[r2SCAN+rVV10] glassy Al2O3/B2O3-doped SiO2 (6.6 mol% Al2O3 and 3.9 mol% B2O3) (remark: a learned potential made the glass): density = 2.195 g/cm³, Young's modulus = 61.727 GPa, mean coordination of the cations = 3.932, mean bond length = 1.617 Å, formation energy = -2.952 eV/atom
[r2SCAN+rVV10] glassy Se87Ga13 (remark: a learned potential made the glass): density = 4.384 g/cm³, Young's modulus = 16.342 GPa, mean coordination = 2.362, mean bond length = 2.388 Å, formation energy = -0.123 eV/atom
[r2SCAN+U] SFWO (P-1): density = 6.71 g/cm³
[PBEsol] Nb2FeC (P63/mmc): density = 8.09 g/cm³, energy above competing phases = 267 meV/atom, states at Fermi level = 0.74 per eV per atom
[r²SCAN] Sc1 Ti1 (Pmmn): density = 3.69 g/cm³
[r²SCAN] GaSbO4 (Cmmm): density = 6.56 g/cm³, energy above competing phases = -99 meV/atom, cohesive energy = 4.59 eV/atom; vs observed: GaSbO4 (tetragonal, P42/mnm): density 6.54 g/cm³ (powder, experimental density)
[r2SCAN+rVV10] Sb3 Sc5 Te2 (Immm): density = 5.57 g/cm³, energy above competing phases = 30 meV/atom, cohesive energy = 4.68 eV/atom, states at Fermi level = 0.42 per eV per atom
[r²SCAN] Au1 O2 Se1 Tl5 (P4/mmm): density = 8.490 g/cm³, mean distance to the nearest neighbour = 2.537 Å, lattice constant a = 5.273 Å, mean distance from the Tl site to its 2 nearest neighbours = 2.670 Å
[r2SCAN+rVV10] glassy PbO-doped Ta2O5 (18.2 mol% PbO) (remark: a learned potential made the glass): density = 7.52 g/cm³
[r²SCAN] Ga5P2As3 (I-4m2): density = 4.859 g/cm³, mean distance to the nearest neighbour = 2.410 Å, lattice constant a = 3.946 Å, lattice constant c = 27.89 Å, mean distance from the Ga site to its 4 nearest neighbours = 2.416 Å
[r²SCAN] melt-quenched amorphous Zr61Si39 (remark: a learned potential made the glass): density = 5.673 g/cm³, mean coordination = 11.723, mean bond length = 3.022 Å, formation energy = -0.615 eV/atom
[r²SCAN] Ac1 Cs2 La1 S3 Te1 (Pm): density = 4.823 g/cm³, mean distance to the nearest neighbour = 3.137 Å, lattice constant a = 7.806 Å, lattice constant b = 4.516 Å, lattice constant c = 8.776 Å, β of the conventional cell = 107.8 °
[r²SCAN] Ca1 Li2 Nb4 O8 (P2/m): density = 5.61 g/cm³, energy above competing phases = 29 meV/atom, cohesive energy = 6.31 eV/atom
[r2SCAN+rVV10] glassy Hf0.57La0.43O0.91N0.58 (remark: a learned potential made the glass): density = 8.12 g/cm³
[r²SCAN] YTiSi (P4/nmm): density = 4.41 g/cm³, energy above competing phases = -34 meV/atom, cohesive energy = 5.23 eV/atom, states at Fermi level = 0.40 per eV per atom
[r2SCAN+rVV10] Al2RhSe5 (Pmn21): density = 4.92 g/cm³, energy above competing phases = 39 meV/atom, cohesive energy = 4.13 eV/atom, states at Fermi level = 0.23 per eV per atom
[PBEsol] MgPb2ZnS4 (I-4), at 2 GPa: density = 5.938 g/cm³, mean distance to the nearest neighbour = 2.461 Å, shortest distance from Pb to its first shell of neighbours = 2.831 Å, longest distance from Pb to its first shell of neighbours = 2.882 Å
[r²SCAN] Al2 Ba2 Se5 (Aea2): density = 4.30 g/cm³, energy above competing phases = 65 meV/atom, cohesive energy = 4.31 eV/atom
[r2SCAN+rVV10] glassy Te80Si12Ge8 (remark: a learned potential made the glass): density = 5.15 g/cm³
[r²SCAN] Ag2BeSnTe4 (I-4): density = 5.84 g/cm³, cohesive energy = 2.98 eV/atom
[r²SCAN] Ti3WN6 (P-1): density = 5.05 g/cm³, cohesive energy = 6.28 eV/atom, states at Fermi level = 0.35 per eV per atom
[r²SCAN] Ti3O (P312): density = 4.90 g/cm³, energy above competing phases = 10 meV/atom, cohesive energy = 5.74 eV/atom, states at Fermi level = 0.52 per eV per atom
[r2SCAN+rVV10] As1 In2 N1 (P3): density = 6.21 g/cm³, energy above competing phases = 72 meV/atom, cohesive energy = 3.47 eV/atom, states at Fermi level = 0.03 per eV per atom
[r²SCAN] Bi2 Cu2 Ga1 (I4/mmm): density = 9.57 g/cm³, cohesive energy = 2.87 eV/atom, states at Fermi level = 0.311 per eV per atom
[r2SCAN+rVV10] BiAsO4 (C2/c): density = 8.59 g/cm³, energy above competing phases = 127 meV/atom, cohesive energy = 4.21 eV/atom; vs observed: BiAsO4 (monoclinic, P21/c): density 7.14 g/cm³ (298 K)
[r2SCAN+rVV10] glassy Sn0.71In0.2Ga0.09O1.855 (remark: a learned potential made the glass): density = 6.59 g/cm³
[r2SCAN+rVV10] amorphous Ta59Nb41 oxide (remark: a learned potential made the glass): density = 6.004 g/cm³, Young's modulus = 74.779 GPa, mean coordination of the cations = 5.524, mean bond length = 1.949 Å, formation energy = -2.943 eV/atom
[r²SCAN] Ge1 Si1 (I-4): density = 3.919 g/cm³, mean distance to the nearest neighbour = 2.385 Å, lattice constant a = 8.771 Å, lattice constant c = 5.547 Å, mean distance from the Ge site to its 4 nearest neighbours = 2.420 Å
[r²SCAN] EuTiO3 (Pm-3m): density = 6.95 g/cm³, energy above competing phases = 14 meV/atom, cohesive energy = 6.53 eV/atom; vs observed: density 6.952 g/cm³ (perovskite type, X-ray cell volume)
[r2SCAN+rVV10] Rb3KGa4O8 (P212121): density = 4.63 g/cm³, energy above competing phases = -1 meV/atom, cohesive energy = 4.44 eV/atom
[r²SCAN] Hf1 Ni2 Sb1 (P6_3/mmc): density = 11.17 g/cm³, energy above competing phases = 55 meV/atom, cohesive energy = 5.10 eV/atom, states at Fermi level = 0.67 per eV per atom
[r²SCAN] Mn3 Pt1 (P-4m2): density = 10.25 g/cm³, cohesive energy = 4.31 eV/atom, states at Fermi level = 0.59 per eV per atom